- KGaSi [P63/mmc]: r²SCAN+D3(BJ) formation energy -0.2 eV atom⁻¹
- α-Pt2Si (100) on top of cubic CdSe (100): r²SCAN+rVV10 (remark: this method failed a lab check: work of separation) ideal work of separation (W_sep) 1.43 J m⁻²
- Cu2GaAlSe2S2 [C2]: r2SCAN meta-GGA occupation n_3d per Cu atom 9.8, centroid of the occupied Cu 3d PDOS (E_VBM = 0) -1.69 eV, occupation n_4s per Ga atom 1.0, centroid of the occupied Ga 4s PDOS (E_VBM = 0) -8.20 eV, occupation n_4p per Ga atom 1.7, occupation n_3p per Al atom 1.6
- Ga2CrMoO6 [C2/c]: r²SCAN+U first moment of the normalized gallium partial phonon density of states 254 cm-1, first moment of the normalized chromium partial phonon density of states 309 cm-1, first moment of the normalized molybdenum partial phonon density of states 228 cm-1, first moment of the normalized oxygen partial phonon density of states 486 cm-1
- SrCu2CdF8 [No. 82]: r2SCAN meta-GGA Cu–F nearest-neighbor distance 1.89 Å, Cd–F nearest-neighbor distance 2.29 Å, Sr–F nearest-neighbor distance 2.43 Å
- Y4Au3Sn [Pmm2]: r2SCAN meta-GGA Drude plasma frequency 3.00 eV, rms Fermi velocity ⟨v_F²⟩^(1/2) 3.72 ×10⁵ m/s, electrical resistivity times electron MFP 22.5 ×10⁻¹⁶ Ω m², smallest intraband plasma frequency 1.26 eV, maximum plasma frequency 4.43 eV, ρλ along the most favorable axis 11.1 ×10⁻¹⁶ Ω m²
- Au3SnP7 [P21/m], (010) surface, ending in Au over 2 P, from the bulk band edges: r2SCAN meta-GGA VBM depth below vacuum 5.3 eV
- Ca2FeGaO5 [Pnma]: r²SCAN+U shifted to the HSE06 gap n_∞ 1.95, optical dielectric constant 3.81, refractive index at a wavelength of 589 nm 2.01, long-wavelength birefringence 0.061, optical anisotropy Δn (589 nm) 0.075, Abbe number V_d 22
- ZnS [No. 216], nitrogen interstitial migration, zinc-blende, 1+ charge state, unpaired electrons: 2: HSE06 hybrid DFT (remark: If the spin changes on the way, to 0 unpaired electrons, the barrier in r2SCAN could be as low as 1.32 eV; If the spin changes on the way, to 0 unpaired electrons, the barrier in HSE06 could be as low as 1.35 eV; In r2SCAN, in the smaller cell, this record's own spin lies at only 1.59 eV at the highest saddle of the path with 0 unpaired electrons) energy barrier for three-dimensional migration 1.99 eV
- KTlO2 [No. 166], point defect H_i: r²SCAN with HSE06 band edges (+/0) charge transition level below the CBM 0.03 eV
- BaMgAgAl2 [Imm2]: r2SCAN meta-GGA width of the hyperbolic region 0.00 eV, avg. Im ε_inter for λ from 800 to 2500 nm 28
- Ca6AlSb2 [No. 189]: r²SCAN+rVV10 Drude plasma frequency 1.26 eV, rms Fermi velocity ⟨v_F²⟩^(1/2) 2.42 ×10⁵ m/s, electrical resistivity times electron MFP 90.0 ×10⁻¹⁶ Ω m², smallest intraband plasma frequency 1.10 eV, maximum plasma frequency 1.54 eV, ρλ along the most favorable axis 58.7 ×10⁻¹⁶ Ω m²
- Li2SnSe2Cl2 [No. 166]: r2SCAN meta-GGA elastic shear modulus 11 GPa, tensile modulus 27 GPa
- tetragonal YSi2 (001) on top of cubic SrZrO3 (100): r²SCAN+rVV10 (remark: this method failed a lab check: work of separation) ideal work of separation (W_sep) 1.29 J m⁻²
- Na2SrNpBr8 [No. 10]: r²SCAN+U maximum spin moment within an atomic sphere 2.99 μB
- Ca3Ag7Zn2 [No. 166]: r2SCAN meta-GGA incompressibility 68 GPa
- Hf5Ti [No. 44]: r2SCAN meta-GGA principal EFG component V_zz at the Ti site -0.68 ×10²¹ V/m², EFG asymmetry parameter η at the Ti site 0.10, Ti quadrupolar coupling magnitude 4.09 MHz, highest Ti NQR frequency 0.875 MHz
- HfVW2 [No. 65], lattice fixed to that of NbVW2: r2SCAN meta-GGA λ 0.786, mean free path l_e of conduction electrons at 300 K 5.139 nm
- Bi2MgHfO6 [No. 146]: r²SCAN shifted to the HSE06 gap + SOC n_∞ 2.30, optical dielectric constant 5.28, refractive index at a wavelength of 589 nm 2.40, long-wavelength birefringence 0.059, optical anisotropy Δn (589 nm) 0.078, Abbe number V_d 17
- BaScS2F [P4/mmm]: r2SCAN meta-GGA phonon cut-off frequency ν_max 482 cm-1, highest zone-centre LO frequency 471 cm-1, average phonon frequency 197 cm-1, first-moment Debye temperature 378 K, largest phonon band gap 0 cm-1, zero-point vibrational energy 36.6 meV per atom
- amorphous B30C35N24Si11 (density 2.765 g/cm³): r²SCAN+rVV10 (remark: a learned potential made the glass) isochoric specific heat capacity from harmonic phonons at 100 K 0.139 J/(g K), isochoric specific heat capacity from harmonic phonons at 150 K 0.302 J/(g K), isochoric specific heat capacity from harmonic phonons at 200 K 0.476 J/(g K), isochoric specific heat capacity from harmonic phonons at 250 K 0.644 J/(g K), isochoric specific heat capacity from harmonic phonons at 300 K 0.798 J/(g K), isochoric specific heat capacity from harmonic phonons at 400 K 1.05 J/(g K)
- TlAuBr3 [No. 36]: r²SCAN+rVV10 unscreened free-carrier plasma energy ħω_p 2.88 eV, minimum unscreened plasma energy over polarizations 0.17 eV, lowest plasmon excitation energy 17.24 eV, onset of interband transitions 1.78 eV, percentage of solar radiation absorbed by an opaque slab 69 %, VLT (10 nm film) 76 %
- rock-salt LiBr [Fm-3m]: HSE06 hybrid DFT theoretical direct band gap 6.21 eV [experimental value: band gap 7.6 eV (rock salt, mostly low-temperature values)]
- RhPt2B [No. 59], (1 0 0) face, 5.6 Å thick film: r2SCAN meta-GGA (remark: doubtful: the cells may differ in a second way, such as a distortion that only some of them made, so their differences needn't come from the stated change) surface energy γ 1.9 J m⁻²
- Ba2Ca2BiSbS [I4mm]: r²SCAN+rVV10 elastic shear modulus 25.3 GPa, tensile modulus 62.0 GPa, Poisson's ratio (μ) 0.23, density 4.80 g cm⁻³, incompressibility K 37.7 GPa, elastic anisotropy index Aᵁ 0.72
- Ba2Au4ZnIn3 [No. 115]: r2SCAN meta-GGA Au–In nearest-neighbor distance 2.75 Å, Au–Zn nearest-neighbor distance 2.75 Å, Ba–Zn nearest-neighbor distance 3.61 Å
- Hf2Ga3 [No. 63]: DFT (PBEsol) formation energy -0.4 eV atom⁻¹
- Ca6Au2P [No. 14]: r2SCAN meta-GGA occupation n_5d per Au atom 9.9, occupied Au 5d band center relative to the Fermi level -4.67 eV, occupation n_3p per P atom 5.0, occupied P 3p band center relative to the Fermi level -2.47 eV
- ScHfGa3 [Cmcm]: r2SCAN meta-GGA elastic shear modulus 63.0 GPa, tensile modulus 158 GPa, Poisson's ratio (μ) 0.25, density 8.06 g cm⁻³, incompressibility K 102 GPa, elastic anisotropy index Aᵁ 1.4
- KCuOsCl6 [No. 5]: r²SCAN+rVV10 hull distance 70 meV per atom, cohesive energy 3.42 eV atom⁻¹, density 3.65 g cm⁻³, ΔE_f with SOC -1.039 eV atom⁻¹
- SrIrGe2 [R-3m], +1.5% biaxial strain in the (0001) plane: DFT (PBEsol) lowest optical phonon frequency at Γ (imaginary shown as negative) 74.58 cm-1
- Ti2Se9 [No. 2]: HSE06 hybrid DFT optical dielectric constant 7.83, refractive index (RI) 2.80, birefringence Δn 0.707, below-gap reflectance 0.224, α_e 46.9 Å³ per formula unit